At the revTPSS level, cubic Ta3Al (#223) shows a total spin moment of 0.00 μB per formula unit.
According to r2SCAN+rVV10, tetragonal Ti2AsF (#99) has a total magnetic moment of 0.42 μB per formula unit.
According to r2SCAN+U, triclinic BaMnTaO5 (#2) (remark: the magnetic order is undecided) has a net magnetic moment of 2.0 μB/formula unit.
At the PBE+D3(BJ) level, triclinic CuC2N2S2 (#2) (remark: not the ground state; doubtful) shows a magnetic moment of 0.96 μB per formula unit.
At the HSE06 level, trigonal PdNi (#156) (remark: doubtful: the run may have ended in a false, metastable or unconverged electronic or spin state; another spin order may be lower) shows a total magnetic moment per formula unit of 1.25 Bohr magnetons.
According to PBEsol, rhombohedral Y2RuCo3 (#166) has a magnetic moment of 2.11 μB/formula unit.
According to r2SCAN, orthorhombic Y2Rh3Sn5 (#36) has a total magnetic moment per formula unit of 0.00 Bohr magnetons.
According to r2SCAN+U, orthorhombic TiWO4 (#65) has a magnetic moment of 0.00 μB/formula unit.
At the r2SCAN level, TiNbNi2 (R3m) shows a total spin moment per formula unit of 0.46 μB.
At the r2SCAN level, tetragonal ScV2F11 (#140) (remark: another spin order may be lower) shows a total magnetic moment of 2.00 μB per formula unit.
At the PBE level, rhombohedral Lu3O4Cl (#166) shows a M_tot of 0.00 μB per formula unit.
At the r2SCAN level, Sr2NbN3 (Cmc21) shows a magnetic moment of 0.00 μB/formula unit.
According to PBE, chalcopyrite-type LiPN2 has a total spin moment of 0.00 μB per formula unit.
According to r2SCAN, tetragonal ThZr2H7 (#109) has a total magnetic moment of 0.00 μB/formula unit.
According to r2SCAN, orthorhombic Fe2Ni (#67) (remark: another spin order may be lower) has a magnetic moment of 6.03 μB per formula unit.
According to r2SCAN, Ni8Pt (I4/mmm) has a net magnetic moment of 6.54 μB/formula unit.